Simulation summary

Task: estimate the PBEsol result for Ga4AsSb3 (space group #215).
Answer: unit cell volume 216.2 Å³ and number of formula units Z 1